With DFT (r2SCAN), we obtain for BaDy$_{2}$NiO$_{5}$ (space group Immm) an avg. spin mag. moment per Ni (own + induced) of 1.9 μB.

With DFT (r2SCAN), we obtain for ZnPdF$_{4}$ (space group C2/c) an avg. spin mag. moment per Pd (own + induced) of 2 μB.

With DFT (r2SCAN), we obtain for cubic Sr2SnRuO6 (space group Fm-3m) an avg. spin mag. moment per Ru (own + induced) of 1.92 μB.

With r2SCAN+U+rVV10, we obtain for NH4VO(PO4)·H2O (space group P21) an avg. spin mag. moment per V (own + induced) of 1 μB.

Calculations on nickel sulfate (space group Pmn2$_{1}$) with r2SCAN+U yield an avg. spin mag. moment per Ni (own + induced) of 2 μB.

Calculations on MgGaMoO4 (space group Imma) with DFT (r2SCAN) yield an avg. spin mag. moment per Mo (own + induced) of 2.59 μB.

With r2SCAN+U, we obtain for Na2InCrO4 (space group P2/m) an avg. spin mag. moment per Cr (own + induced) of 3 μB.

Calculations on MnSc$_{2}$O$_{4}$ (space group Fd-3m) with r2SCAN+U yield an avg. spin mag. moment per Mn (own + induced) of 5 μB.

With DFT (r2SCAN), we obtain for K$_{3}$ReClF$_{6}$ (space group P4/mbm) an avg. spin mag. moment per Re (own + induced) of 3 μB.

Calculations on C6H12MnN8O2 (space group C2/c) with r2SCAN+rVV10 yield an avg. spin mag. moment per Mn (own + induced) of 5 μB.

With r2SCAN+U, we obtain for EuRuCdH$_{6}$ (space group F-43m) an avg. spin mag. moment per Eu (own + induced) of 7 μB.

With DFT (r2SCAN), we obtain for Sm$_{7}$VO$_{4}$Se$_{8}$ (space group Pbam) an avg. spin mag. moment per V (own + induced) of 2 μB.

With DFT (r2SCAN), we obtain for In2AlCrS6 (space group C2/c) an avg. spin mag. moment per Cr (own + induced) of 3 μB.

Calculations on CrNiB (space group C2/m) with DFT (r2SCAN) (remark: The state that began with all its spins parallel has lost its moments, and lies 127 meV per spin above this order in r2SCAN, which is far less than parallel spins do in the model. So its spins don't follow the model, and none of these values can be relied on) yield an avg. spin mag. moment per Cr (own + induced) of 2.04 μB.

With r2SCAN+rVV10, we obtain for technetium tetrabromide (space group Pbca) an avg. spin mag. moment per Tc (own + induced) of 3 μB.